Within r²SCAN+rVV10 with HSE06 band edges, Pm on Sb's site in ScSbSe3 (R3m) (remark: further charges may be stable) is found to have a no-phonon line energy for hole trapping by the defect in charge state -4 of 0.68 eV, an E_rel (h⁺ capture at q = -4) of 0.51 eV, a mean energy of the phonons coupled to hole capture by a centre of charge -4 of 11 meV, a lower bound to the Huang-Rhys S factor for hole capture at a centre in charge state -4 of 48.6 and a classical nonradiative hole-trapping barrier (defect charge -4 before capture) of 0.01 eV.

Within r²SCAN, CuSbTe(010) (#62) (8.6 Å slab) is found to have a surface energy γ of 0.40 J/m2.

Within r²SCAN, PtIr2OsP4Te4 (#1) (temperature: 300) is found to have a κL along the highest-κ direction at 300 K (r2SCAN, BTE) of 24.87 W/m·K, an isotropic average of the lattice thermal conductivity tensor at 300 K without isotopic disorder (phonon Boltzmann equation, r2SCAN meta-GGA) of 24.85 W/m·K, a Γ_4ph/Γ_total of heat-carrying phonons at 300 K (r2SCAN, BTE) of 4.6 %, a mean free path above which phonons carry half of the heat at 300 K (Boltzmann transport, r²SCAN) of 109.0 nm, a lattice thermal conductivity κa at 300 K from r2SCAN BTE calculations of 24.12 W/m·K and a lattice thermal cond. κ_latt ∥ b (T = 300 K, r2SCAN, Boltzmann eq.) of 21.00 W/m·K.

the W-Cu compound WCu4 (#139) was studied in r²SCAN, where its calculated E_gap equals 0.00 eV.

Se substituting for Te in Na3TeH (P63/mmc) (1 in 6) was studied in PBEsol, where its substitutional energy equals -0.15 eV.

Within r²SCAN shifted to the HSE06 gap, AcNF (C2/m) is found to have a calculated onset energy in excess of the band gap Eg of 0.21 eV, a direct absorption onset at α = 10 μm⁻¹ of 3.59 eV, a linear absorption coefficient (direct transitions, 589 nm) of 5.6 per μm and a η_max of an ideal 0.5 μm thick solar cell (direct transitions only) of 24.5 %.

Tm2Cr2O7 (I41/a) was studied in r²SCAN+U (remark: 4f moments left out), where its largest atom-resolved magnetic moment equals 1.75 μB, its μ0M equals 0.39 T and its energetic preference for ferromagnetism over the lowest-lying alternative ordering equals 17 meV per magnetic atom.

Within r²SCAN, the (001) surface of Gd2Ti4O11 (gadolinium titanium oxide) (#15) (terminated by 2 O, with GdTiO beneath, from the bulk band edges) is found to have a surface electron affinity (EA) of 3.17 eV.

Within r²SCAN+rVV10, Na2CdPuSe4 (sodium cadmium plutonium selenide) (#10) is found to have a first-neighbor distance r(Pu–Se) of 2.81 Å, a first-neighbor distance r(Cd–Se) of 2.84 Å and a first-neighbor distance r(Na–Se) of 2.93 Å.

Bi3AsSe3 (#11) was studied in r²SCAN+rVV10, where its bulk modulus B equals 30 GPa.

Holes in Cu3AsS4 (#215) was studied in r²SCAN + spin-orbit coupling (remark: The undoped crystal's own electrons and holes change the coefficient by 10 μV/K or more up to 10²¹ per cm³ at 300 K, up to 10²¹ at 600 K and up to 10²¹ at 900 K, and the second set's often at heavier doping and lower temperature too. Those values hang on the overlap, and on giving electrons and holes the same relaxation time. r2SCAN can close a real gap. HSE06 gives these bands no gap), where its thermopower at 900 K for a doping level of 1e+18 cm⁻³ equals 43 μV K⁻¹, its thermopower at 900 K for a doping level of 1e+19 cm⁻³ equals 43 μV K⁻¹, its thermopower at 900 K for a doping level of 1e+20 cm⁻³ equals 44 μV K⁻¹ and its thermopower at 900 K for a doping level of 1e+21 cm⁻³ equals 49 μV K⁻¹.

Nd4Si2O7S3 (I41/amd) was studied in r²SCAN, where its silicon electric field gradient (Vzz) equals -2.61 ×10²¹ V/m² and its ηQ(Si) equals 0.95.